First-principles data

lithium(110) deposited on B-terminated niobium diboride (0001) (aluminium diboride structure)
functional: r2SCAN+rVV10
work of separation: 3.83 J/m²
work of adhesion (at most twice the metal's surface energy): 1.10 J/m²
contact angle: 0 degrees
spacing: 1.50 Å